r²SCAN+rVV10 with HSE06 band edges gives I4/mmm BaO2(110) on P-62m SrAs(10-10) a valence offset (film less substrate) of -2.89 eV and a conduction offset (film less substrate) of 0.39 eV. r²SCAN+rVV10 with dielectric-dependent hybrid r²SCAN band edges predicts that cubic Ge(110)/tetragonal Ga2AsP(112) [zincblende (110)], fit 2 (remark: not checked against measurements) has a valence offset (film less substrate) of 0.88 eV. r²SCAN+rVV10 with HSE06 band edges predicts that hexagonal PbI2(0001) [4H polytype]/orthorhombic Sb2Se3(100) has a valence offset (film less substrate) of -1.07 eV and a conduction offset (film less substrate) of -0.214 eV. r²SCAN+rVV10 with HSE06 band edges gives Ia-3 Sc2O3(110) on Fm-3m SrTe(100), fit 2 a valence offset (film less substrate) of -2.76 eV and a conduction offset (film less substrate) of 0.725 eV. r²SCAN+rVV10 with HSE06 band edges gives I41/amd HfSiO4(101) on F-43m CdTe(110) a valence offset (film less substrate) of -2.35 eV and a conduction offset (film less substrate) of 3.65 eV. r²SCAN+rVV10 with HSE06 band edges predicts that rhombohedral KYS2(0001)/c-BN(110) has a valence offset (film less substrate) of 3.68 eV and a conduction offset (film less substrate) of 1.13 eV. r²SCAN+rVV10 with HSE06 band edges gives F-43m GaSb(110) on P63/mmc MoTe2(0001) a valence offset (film less substrate) of 0.52 eV and a conduction offset (film less substrate) of -0.08 eV. r²SCAN+rVV10 with HSE06 band edges gives tetragonal Ba2CaWO6(001)/cubic CaS(100) a valence offset (film less substrate) of -2.17 eV and a conduction offset (film less substrate) of -1.32 eV. r²SCAN+rVV10 with HSE06 band edges predicts that TiO2(100) (P42/mnm)/cubic GaN(100) has a valence offset (film less substrate) of -0.236 eV and a conduction offset (film less substrate) of 0.134 eV. In the lab, the interface of GaN with TiO2 shows a valence band offset of 0.09 eV (GaN's edge is the higher, oxidised Ti film, XPS) and a conduction band offset of 0.34 eV (GaN's edge is the higher, oxidised Ti film, XPS). r²SCAN+rVV10 with HSE06 band edges gives orthorhombic Ca3GeO(001)/cubic antiperovskite Ca3PN(110) a valence offset (film less substrate) of 0.98 eV and a conduction offset (film less substrate) of -0.03 eV. r²SCAN+rVV10 with HSE06 band edges predicts that cubic ZnAl2O4(100)/monoclinic Al2O3(100) has a valence offset (film less substrate) of -2.17 eV and a conduction offset (film less substrate) of -2.77 eV. r²SCAN+rVV10 with HSE06 band edges predicts that cubic MnSe(100)/tetragonal BaSrTi2O6(110) [perovskite (100)] has a valence offset (film less substrate) of 3.05 eV and a conduction offset (film less substrate) of 1.94 eV. r²SCAN+rVV10 with HSE06 band edges gives monoclinic La2Si2O7(011)/orthorhombic BaTiO3(010) a valence offset (film less substrate) of -0.54 eV and a conduction offset (film less substrate) of 2.90 eV. r²SCAN+rVV10 with HSE06 band edges predicts that c-BN(110)/tetragonal Bi2O2Se(112) has a valence offset (film less substrate) of -1.96 eV and a conduction offset (film less substrate) of 2.88 eV. r²SCAN+rVV10 with HSE06 band edges predicts that Fd-3m MgAl2O4(100) on P42/nmc HfO2(001) has a valence offset (film less substrate) of -1.01 eV and a conduction offset (film less substrate) of -0.04 eV. r²SCAN+rVV10 with HSE06 band edges predicts that P-3m1 La2O2Se(01-11) on P-3m1 La2O2S(01-11) has a valence offset (film less substrate) of 0.851 eV and a conduction offset (film less substrate) of 0.0298 eV. r²SCAN+rVV10 with dielectric-dependent hybrid r²SCAN band edges gives tetragonal ZnSnAs2(100)/tetragonal CdSnP2(100), fit 2 (remark: not checked against measurements) a valence offset (film less substrate) of 0.47 eV and a conduction offset (film less substrate) of -0.20 eV. r²SCAN+rVV10 with HSE06 band edges gives cubic PtP2(110)/cubic TbNiSb(110) (remark: 4f levels left out) a valence offset (film less substrate) of -0.59 eV and a conduction offset (film less substrate) of 0.72 eV. r²SCAN+rVV10 with HSE06 band edges predicts that Fm-3m MgS(100) on Fm-3m Xe(111) has a valence offset (film less substrate) of 2.29 eV and a conduction offset (film less substrate) of -0.843 eV. r²SCAN+rVV10 with HSE06 band edges predicts that hexagonal CaAgAs(10-10)/tetragonal BaS3(100) has a valence offset (film less substrate) of 1.63 eV. r²SCAN+rVV10 with HSE06 band edges predicts that orthorhombic ScAlN2(100) [wurtzite (11-20)]/hexagonal Na3As(10-10) has a valence offset (film less substrate) of -2.28 eV and a conduction offset (film less substrate) of 1.21 eV. r²SCAN+rVV10 with HSE06 band edges predicts that R-3m RbHoO2(10-14) on F-43m ZnS(110) (remark: 4f levels left out) has a valence offset (film less substrate) of -0.716 eV and a conduction offset (film less substrate) of 0.944 eV. r²SCAN+rVV10 with HSE06 band edges predicts that cubic KZnF3(100)/tetragonal MgSiAs2(001) has a valence offset (film less substrate) of -3.28 eV and a conduction offset (film less substrate) of 1.34 eV. r²SCAN+rVV10 with HSE06 band edges gives cubic GaP(110)/cubic MgS(100) a valence offset (film less substrate) of 1.54 eV and a conduction offset (film less substrate) of -0.09 eV. r²SCAN+rVV10 with HSE06 band edges gives orthorhombic CsS(101)/tetragonal MgH2(110) a valence offset (film less substrate) of 1.18 eV and a conduction offset (film less substrate) of -0.993 eV. r²SCAN+rVV10 with HSE06 band edges gives trigonal MgI2(0001)/trigonal La2O2Se(0001) a valence offset (film less substrate) of -2.07 eV and a conduction offset (film less substrate) of -1.20 eV. HSE06 gives I-42d AgInS2(110) on P-4m2 AlGaAs2(100) [zincblende (110)] (remark: not checked against measurements) a valence offset (film less substrate) of -0.84 eV and a conduction offset (film less substrate) of -1.15 eV. r²SCAN+rVV10 with HSE06 band edges gives I-42d CdSnP2(110) on F-43m InP(110) a valence offset (film less substrate) of 0.0387 eV and a conduction offset (film less substrate) of -0.144 eV. r²SCAN+rVV10 predicts that tetragonal AgAlSe2(101)/tetragonal AgInS2(101) (remark: not checked against measurements) has a valence offset (film less substrate) of 0.01 eV and a conduction offset (film less substrate) of 0.99 eV. r²SCAN+rVV10 with HSE06 band edges gives tetragonal ZrO2(100)/cubic ScAuSn(110) a valence offset (film less substrate) of -4.91 eV and a conduction offset (film less substrate) of 0.62 eV. r²SCAN+rVV10 with HSE06 band edges gives half-Heusler VFeSb(110)/tetragonal BaSrTi2O6(100) [perovskite (110)] a valence offset (film less substrate) of 2.78 eV and a conduction offset (film less substrate) of 0.92 eV. r²SCAN+rVV10 with HSE06 band edges gives rhombohedral RbSmSe2(10-14)/antifluorite Mg2Si(110) (remark: 4f levels left out) a valence offset (film less substrate) of -2.00 eV and a conduction offset (film less substrate) of -0.03 eV.